{"formula": "ordered Ge0.5Sn0.5S1.5Se0.5", "sg": "P3m1", "xc": "PET-OMat-S+D3(BJ) (machine-learned potential)", "incompressibility [GPa]": 41}